The (100) surface of MgPb6S7 (space group C2/m) (12.9 Å film) was studied in HSE06, where its surface energy equals 0.18 J m⁻².
Within r2SCAN+rVV10, the (100) facet of AgSnTe2 (space group P4/mmm, #123) is found to have a surface energy of 0.46 J m⁻².
Within PBEsol, the (100) facet of CaAg2Ge2 (space group I4/mmm, #139) (slab thickness = 8.6 Å) is found to have a surface energy of 1.02 J m⁻².
Within r2SCAN, the (1-10) facet of Ba18AgN6F17 (space group P1, #1) is found to have a surface energy of 0.31 J m⁻².
The (100) facet of SrSmFeO4 (space group Aem2, #39) was studied in r2SCAN+U, where its surface energy equals 1.11 J m⁻².
Within r2SCAN, the (111) surface of Heusler Cu2TiIn (space group Fm-3m) (ending in half a plane of In over Cu) is found to have a surface energy of 1.65 J m⁻².
Within r2SCAN+rVV10, the (0001) facet of KNaNb2Te4 (space group P-3m1, #164) is found to have a surface energy of 0.59 J m⁻².
Experiment gives Ga (Cmce) a mean surface energy of 0.767 J/m² (283 to 293 K). The (130) surface of gamma-Ga (space group Cmcm) was studied in r2SCAN, where its surface energy equals 0.63 J m⁻².
The (10-17) facet of Ra2CuO2Cl (space group R-3m, #166) was studied in r2SCAN+U+rVV10, where its surface energy equals 0.53 J m⁻².
Within r2SCAN, the (001) surface of EuGd2Te4 (space group P2/m) is found to have a surface energy of 0.44 J m⁻².
The (0001) surface of Bi2Cu2Se5 (space group P3m1) was studied in r2SCAN+rVV10, where its surface energy equals 0.17 J m⁻².
Within r2SCAN+rVV10, the (001) surface of BaLu2Te4 (space group Pnma) is found to have a surface energy of 0.67 J m⁻².
Within r2SCAN+rVV10, the (21-34) facet of Bi3ScS6 (space group R-3, #148) is found to have a surface energy of 0.47 J m⁻².
Within r2SCAN, the (10-10) facet of lithium indium diselenide (space group R-3m, #166) (slab thickness = 5.6 Å) (remark: doubtful: it includes the strain energy of another functional's geometry) is found to have a surface energy of 0.64 J m⁻².
Within r2SCAN, the (101) surface of Li2SbSe3 (space group P-1) is found to have a surface energy of 0.23 J m⁻².
The (100) surface of HgZn4S3Se2 (space group Imm2) (7.9 Å film) was studied in vdW-DF-cx, where its surface energy equals 0.57 J m⁻².
Within r2SCAN, the (100) surface of Ti4As3 (space group I-43d) is found to have a surface energy of 1.30 J m⁻².
The (01-12) facet of Cr3N2 (space group R-3c, #167) (half a layer of Cr termination above N) was studied in r2SCAN, where its surface energy equals 1.94 J m⁻².
Within r2SCAN, the (100) facet of NaY(SeO3)2 (space group Pna21, #33) is found to have a surface energy of 0.40 J m⁻².
Within mBEEF, the (110) facet of MgYPt2 (space group Fm-3m, #225) (slab thickness = 9.4 Å) (remark: doubtful: it includes the strain energy of another functional's geometry) is found to have a surface energy of 1.04 J m⁻².
Within r2SCAN, the (11-22) surface of Sc2Ti3Ge3 (space group P63/mcm) is found to have a surface energy of 1.44 J m⁻².
The (1-11) facet of La2MgMoO6 (space group P-1, #2) (2 O termination above O) was studied in r2SCAN+U, where its surface energy equals 1.22 J m⁻².
The (10-17) facet of ilmenite sodium niobate was studied in r2SCAN, where its surface energy equals 0.56 J m⁻².
Within r2SCAN, the (331) facet of GaAl3As4 (space group P-43m, #215) (remark: may be polar) is found to have a surface energy of 1.04 J m⁻².